Simulation summary

We ran PET-OMat-S (machine-learned potential) on MgCd2ZnTe4 in R3m (R3m atomic arrangement with 20% mixed pairs) and found that its configurational energy relative to the ordered R3m structure containing 40% unlike pairs is 1.782 meV/atom.